Calculated properties

According to r2SCAN+rVV10, BaLiRb₂Cl₅ in Cmc2₁ has an energy above the ground-state hull of 13 meV per atom, a cohesive energy (E_coh) of 3.83 eV atom⁻¹ and a density ρ of 3.31 g cm⁻³.
At the r2SCAN+rVV10 level, HfCe₂Cs₂S₆ in C2/m shows an energy above the ground-state hull of 32 meV per atom, a cohesive energy (E_coh) of 5.26 eV atom⁻¹, a density ρ of 4.39 g cm⁻³ and an energy of formation including the spin-orbit interaction of -2.025 eV atom⁻¹.
According to r2SCAN+U, Cu₆La₂CaBa₃O₁₃ in Cm has an energy above the ground-state hull of 30 meV per atom and a density ρ of 6.10 g cm⁻³.
At the r²SCAN level, Fe₄Ca₃P₄ in I-43m shows an energy above the ground-state hull of 56 meV per atom, a cohesive energy (E_coh) of 4.26 eV atom⁻¹ and a density ρ of 4.25 g cm⁻³.
At the r²SCAN level, InNa₃Cs₂O₄ in P2₁/c shows an energy above the ground-state hull of 0.0 meV per atom, a cohesive energy (E_coh) of 3.37 eV atom⁻¹ and a density ρ of 4.55 g cm⁻³.
At the r²SCAN level, ZnCu₃Ba₂F₁₄ in C2/c shows an energy above the ground-state hull of 19 meV per atom, a cohesive energy (E_coh) of 4.12 eV atom⁻¹ and a density ρ of 5.23 g cm⁻³.
According to r²SCAN, TcKCsF₆ in P-31c has an energy above the ground-state hull of 42 meV per atom, a cohesive energy (E_coh) of 4.28 eV atom⁻¹ and a density ρ of 3.17 g cm⁻³.
According to r²SCAN, Na2PdS2 in Immm has an energy above the ground-state hull of 14 meV per atom, a cohesive energy (E_coh) of 3.41 eV atom⁻¹ and a density ρ of 3.65 g cm⁻³.